| Crystal | Space group | System | Method | Remark | Formation energy with Fermi level at valence band top (charge +1) [eV] |
|---|---|---|---|---|---|
| monoclinic Ba₃P₂Se₈ | P2₁/c | La substituting for Ba, site 4e at 0.25 0.07 0.47, in the growth that favours it most | r2SCAN+rVV10 with HSE06 band edges | further charges may be stable | -0.04 |